Simulation summary

We ran r2SCAN meta-GGA on Cr2 In2 Mn1 S6 (space group C2/m, No. 12) and found that its u_rms(Cr) along a at 298 K is 0.081 Å, its rms displacement of Cr along the b axis at 298 K is 0.085 Å, its √⟨u_c²⟩ of Cr at 298 K is 0.083 Å, its u_rms(S) along a at 298 K is 0.090 Å, its rms displacement of S along the b axis at 298 K is 0.088 Å and its √⟨u_c²⟩ of S at 298 K is 0.094 Å.
When the S_F defect in rhombohedral AlF3 is calculated with HSE06 hybrid DFT (remark: further charges may be stable), the (+1/0) charge transition level above the VBM is 3.89 eV and the donor ionization energy (+1/0) is 6.63 eV.
When Co3PtAl4 (space group R3) is calculated with TM (remark: doubtful: it includes the strain energy of another functional's geometry), the mixing energy relative to PtAl and CoAl in the P213 structure is 5.205 meV/atom.
When Zr2AlSi (space group Amm2) is calculated with r2SCAN meta-GGA, the area-weighted mean surface energy from the Wulff construction is 1.90 J/m2, the percentage of total facet area from the dominant form in the equilibrium morphology is 53 %, the flatness of the Wulff polyhedron is 1.1, the crystal elongation from the Wulff construction is 1, the sphericity of the equilibrium crystal shape is 0.93 and the formation energy of a 5 nm nanoparticle is -0.496 eV per atom.